DFT-r2SCAN predicts that F on O's site next to P on Si's site in ZrSiO4 (I41/amd) (remark: the host may rearrange around F_O(-1)) has a binding energy Eb (F_O⁻ + P_Si⁺ -> (F_O–P_Si)⁰, energy cost of separating the pair) of 1.99 eV.
DFT-r2SCAN gives CrV₂Te₃Se (#8) a Cr 3d projected DOS at the Fermi level (states/eV per Cr atom) of 0.11, a V 3d projected DOS at the Fermi level (states/eV per V atom) of 0.57, a Te 5s projected DOS at the Fermi level (states/eV per Te atom) of 0.004, a Te 5p projected DOS at the Fermi level (states/eV per Te atom) of 0.096 and a Se 4p projected DOS at the Fermi level (states/eV per Se atom) of 0.083.